First-principles data

Crystal & Space group & Method & Remark & Theoretical electronic band gap [eV] \\
\hline
cubic calcium hexafluorozirconate & - & HSE06 & - & 9.26 \\
CrAuPd$_6$ & P4/mmm & AM05 & not the ground state & 0.00 \\
Ge$_2$Nb$_4$GaSiSb$_4$ & I$\bar{4}$2m & HSE06 & - & 0.00 \\
HfZr$_2$Ta$_2$O$_{11}$ & C2 & HSE06 & - & 4.36 \\